formula	symmetry	system	method	RPBE reaction energy for formation from the competing phases [meV atom⁻¹]
Bi4O5Se	P2/c	compare: mixture	RPBE against the same mixture	14